First-principles data

BiNiO(AsO4) in P-1, temperature: 300, mass of: Bi, mass: 59.0 by Boltzmann equation in r2SCAN, with Bi's mass set to 59 → mean relative phonon linewidth at 300 K (BTE, r2SCAN, one element's mass changed) 1.95 %, off-diagonal share of the phonon thermal conductivity at 300 K from r2SCAN Boltzmann transport with one atomic species assigned a different mass 5.70 %, four-phonon contribution to the total scattering rate of heat-carrying phonons at 300 K with one element's mass modified (BTE, r2SCAN) 5.5 %, mean free path Λ_50 at which the normalized cumulative κ_lat reaches 0.5 (r²SCAN BTE, one element's mass modified, T = 300 K) 42.4 nm